Simulation summary

| compound | symmetry | case | method | remark | result |
|---|---|---|---|---|---|
| Ra3AlO5 | I4/mcm | - | DFT (r2SCAN) | - | 3p orbital population per Al atom (occupied states) 0.7; Al 3p-band center vs. E<sub>F</sub> (occupied states) -2.53 eV; 2p orbital population per O atom (occupied states) 5.3; O 2p-band center vs. E<sub>F</sub> (occupied states) -1.38 eV |
| Bi<sub>3</sub>NbO<sub>7</sub> | C222<sub>1</sub> | +0.8% biaxial strain parallel to (010) | DFT-PBEsol | - | conduction-band effective mass 0.60 mₑ |
| AcFePH | P4/nmm | - | DFT (r2SCAN) | - | principal EFG component V<sub>zz</sub> at the Ac site -6.79 ×10²¹ V/m²; EFG asymmetry parameter η at the Ac site 0.00; principal EFG component V<sub>zz</sub> at the Fe site -1.76 ×10²¹ V/m²; EFG asymmetry parameter η at the Fe site 0.00; principal EFG component V<sub>zz</sub> at the P site 0.94 ×10²¹ V/m²; EFG asymmetry parameter η at the P site 0.00 |
| NaYSiO<sub>4</sub> | Pnma | - | DFT (r2SCAN) | - | rms vibrational amplitude of Si in the a direction at 298 K 0.065 angstrom; Si rms displacement from equilibrium along b, ⟨u_b²⟩^(1/2), at 298 K 0.070 angstrom; rms vibrational amplitude of silicon in the c direction at 298 K 0.066 angstrom; rms vibrational amplitude of O in the a direction at 298 K 0.084 angstrom; O rms displacement from equilibrium along b, ⟨u_b²⟩^(1/2), at 298 K 0.088 angstrom; rms vibrational amplitude of oxygen in the c direction at 298 K 0.083 angstrom |
| (110) CaWON<sub>2</sub> surface | Pmc2<sub>1</sub> | O-terminated, with N beneath | DFT (r2SCAN) | - | surface energy per unit area 0.92 J m⁻² |
| Pb(OH)I | Pnma | C substituting for O (CO) | r2SCAN with HSE06 band edges | - | zero-phonon transition energy for electron capture by the q = +1 defect 1.87 eV; reorganisation energy λ for electron capture by a centre of charge +1 0.94 eV; mean phonon energy ħω for electron capture at q = +1 49 meV; classical ΔE<sub>b</sub> for nonradiative electron capture at charge +1 0.23 eV; photoluminescence peak energy for radiative recombination of a conduction-band electron with the defect in charge state +1 0.92 eV; 300 K emission peak width (FWHM) for capture of a CBM electron by the +1 charge state 0.59 eV |
| Zn8Bi3Sb13 | P1 | temperature: 600, bands: hse06, carriers: electrons, doping: 19 | perturbation theory (r2SCAN) | - | high-frequency dielectric constant used as input to AMSET 13.9 |
| SrHf(BO<sub>3</sub>)<sub>2</sub> | R-3 | for T = 300 K | DFT (r2SCAN) | - | frequency ω at which the normalized cumulative κ<sub>L</sub> of 100 nm grains reaches 50% 72 cm^-1; frequency ω at which the normalized cumulative κ<sub>L</sub> of 100 nm grains reaches 90% 216 cm^-1 |
| C<sub>16</sub>H<sub>12</sub>N<sub>2</sub>S | P-1 | - | r2SCAN+rVV10 | - | conduction-band effective mass 5.80 mₑ |
| Ca2BiCl | R-3m | - | optB88-vdW | - | elastic stiffness c13 18.91 GPa; elastic stiffness c33 31.59 GPa; elastic stiffness c44 15.67 GPa; ν<sub>VRH</sub> 0.309; polycrystalline longitudinal elastic wave velocity v<sub>l</sub> 3.175 km/s; transverse sound velocity v<sub>t</sub> of the polycrystalline aggregate 1.671 km/s |
| Sr2YGaCr2O7 | Ima2 | - | r2SCAN+U | - | E_above_hull 58 meV/atom; crystal density 5.28 g/cc |
| TaAs<sub>2</sub> | P6<sub>4</sub>22 | - | DFT (r2SCAN) | doubtful | DOS within ~0.2 eV of E<sub>F</sub> 0.476 states/eV per atom |
| amorphous HfO<sub>2</sub>-MgO (molar ratio 67:33) | - | - | r2SCAN+rVV10 | a learned potential made the glass; this method failed its lab check; its conductivities tend to be low | k<sub>AF</sub> (T = 100 K) 0.394 W/(m·K); k<sub>AF</sub> (T = 150 K) 0.560 W/(m·K); k<sub>AF</sub> (T = 200 K) 0.687 W/(m·K); k<sub>AF</sub> (T = 250 K) 0.779 W/(m·K); k<sub>AF</sub> (T = 400 K) 0.925 W/(m·K); k<sub>AF</sub> (T = 500 K) 0.970 W/(m·K) |
| Ba<sub>2</sub>LaSbO<sub>6</sub> | R-3 | Ba vacancy defect (VBa) | r2SCAN with HSE06 band edges | further charges may be stable | number of unpaired spins in charge state +2 0.00; number of unpaired spins in charge state -1 1; number of unpaired spins in charge state -2 0.00 |
| CaMg<sub>3</sub>Pd<sub>2</sub> | P6/mmm | - | DFT (r2SCAN) | - | intraband plasma frequency 5.54 eV; r.m.s. Fermi speed 8.32 ×10⁵ m/s; ρ<sub>0λ</sub> product 14.2 ×10⁻¹⁶ Ω m²; lowest plasma frequency ω<sub>p</sub> 4.71 eV; max. plasma freq. 6.90 eV; electrical resistivity times electron mean free path (ρ·λ) for transport along the best axis 10.4 ×10⁻¹⁶ Ω m² |
| V<sub>4</sub>Cr<sub>2</sub>Al<sub>3</sub>C<sub>3</sub> | C2/c | - | DFT (r2SCAN) | - | V 3d PDOS at E<sub>F</sub> (states/eV/V atom) 0.78; Cr 3d PDOS at E<sub>F</sub> (states/eV/Cr atom) 0.82; Al 3p PDOS at E<sub>F</sub> (states/eV/Al atom) 0.093; C 2p PDOS at E<sub>F</sub> (states/eV/C atom) 0.049 |